| crystal | space group | method | result |
|---|---|---|---|
| tetragonal AuNb$_7$ | P4/mmm | r²SCAN+SOC | unit cell volume 143.1 Å³; number of atoms in the cell 8 |
| rhombohedral HfFeF$_6$ | R$\bar{3}$m | r²SCAN+rVV10 | unit-cell volume (hexagonal axes, Z = 3) 396.0 Å³ |
| tetragonal ordered Mg$_{0.25}$Hg$_{0.75}$Te | P$\bar{4}$m2 | LDA | unit cell volume 263.9 Å³; number of atoms in the cell 8; volume per atom 32.99 Å³ |
| cubic PtCs$_2$H$_6$ | Fm$\bar{3}$m | r²SCAN | cell volume 723.6 Å³; number of atoms in the cell 36 |
| rhombohedral PtRh | R$\bar{3}$m | LAK | volume of the unit cell (hexagonal axes, 6 atoms) 91.56 Å³ |
| wurtzite GaAs | P63mc | LDA | unit-cell volume (4 atoms) 87.87 Å³; volume per atom 21.97 Å³ |
| rhombohedral bismuth scandate | R3c | r²SCANh | unit-cell volume (hexagonal axes, 30 atoms) 413.4 Å³; volume per atom 13.78 Å³ |
| orthorhombic NbHf$_4$N$_5$ | Immm | PBEsol | cell volume V (Z = 2) 223.2 Å³; volume per atom 11.16 Å³ |